Simulation summary

| compound | symmetry | case | method | result |
|---|---|---|---|---|
| LiAgTe | Pnma | temperature: 600 | PET-OMAD, anharmonic (SCPH), on a structure that the potential relaxed and DFT didn't | vibrational entropy at 600 K from SCPH with a machine-learning potential 175.8 J/(mol K); lowest temperature of dynamical stability from SCPH with an MLIP 0.0 K |
| KAgTe | Pnma | temperature: 600 | PET-OMAD, anharmonic (SCPH), on a structure that the potential relaxed and DFT didn't | vibrational entropy at 600 K from SCPH with a machine-learning potential 192.9 J/(mol K); lowest temperature of dynamical stability from SCPH with an MLIP 0.0 K |
| TlCuSb2Te4 | R-3m | temperature: 600 | PET-OMAD, anharmonic (SCPH), on a structure that the potential relaxed and DFT didn't | vibrational entropy at 600 K from SCPH with a machine-learning potential 542.4 J/(mol K); lowest temperature of dynamical stability from SCPH with an MLIP 0.0 K; degree of anharmonicity σ at 600 K from SCPH with a machine-learning interatomic potential, neglecting zero-point vibrations 0.53 |
| MgAgSb (magnesium silver antimonide) | I$\bar{4}$c2 | temperature: 600 | PET-OMAD, anharmonic (SCPH), on a structure that the potential relaxed and DFT didn't | vibrational entropy at 600 K from SCPH with a machine-learning potential 174.6 J/(mol K); lowest temperature of dynamical stability from SCPH with an MLIP 0.0 K; degree of anharmonicity σ at 600 K from SCPH with a machine-learning interatomic potential, neglecting zero-point vibrations 0.45 |
| KCdSb | P4/nmm | temperature: 600 | PET-MAD, anharmonic (SCPH), on a structure that the potential relaxed and DFT didn't | vibrational entropy at 600 K from SCPH with a machine-learning potential 192.3 J/(mol K); lowest temperature of dynamical stability from SCPH with an MLIP 0.0 K; degree of anharmonicity σ at 600 K from SCPH with a machine-learning interatomic potential, neglecting zero-point vibrations 0.41 |